At the r2SCAN+U level, Sr₂GaNbO₆ (space group I4/m) shows a magnetic moment of 0.00 μB per formula unit. According to r2SCAN meta-GGA, Zr₄Mn₃Fe₃Pd₂ (space group P6̄m2) has a magnetic moment of 13.60 μB/formula unit. According to r2SCAN meta-GGA, LiSrGaN₂ (space group P3m1) has a total spin moment of 0.00 μB/formula unit. At the r2SCAN meta-GGA level, Ag₂V₂O₇ (space group C2/m) shows a net magnetisation per formula unit of 0.00 Bohr magnetons. According to r2SCAN meta-GGA, CaNb₄Pd₂ (space group I4/mmm) has a net magnetisation per formula unit of 0.00 Bohr magnetons. At the r2SCAN meta-GGA level, La4YMg (space group P4/mmm) shows a net moment per formula unit of 0.23 μB. At the r2SCAN+rVV10 level, Ni₃TiTe₅ (space group P2₁/m) (remark: the magnetic order is undecided) shows a magnetic moment of 0.34 μB per formula unit. At the r2SCAN meta-GGA level, PtCu₂Be₉ (space group P4̄m2) shows a net magnetic moment of 0.00 μB per formula unit. According to r2SCAN+U+rVV10, Fe(CO₃)₂ (space group P3̄) has a magnetic moment of 0.00 μB/formula unit. At the DFT (PBEsol) level, Mn₃GeC (space group Pm3̄m) (remark: other calculations of this phase find no net moment) shows a magnetic moment of 2.75 μB per formula unit. At the r2SCAN meta-GGA level, BiB₂AsO₆ (space group P1) shows a total spin moment of 0.00 μB per formula unit. According to DFT (PBE), MnPd (space group R-3m) (remark: not the ground state) has a magnetic moment of 4.25 μB per formula unit.